Computed values

Calculations on UNi2P2 (space group I4/mmm, no. 139) (compare: structure) with DFT (PBEsol) yield a V0 (PBEsol) of 13.53 Å3/atom, a PBEsol formation energy of -0.824 eV/atom and a maximum local magnetic moment (PBEsol) of 1.15 μB.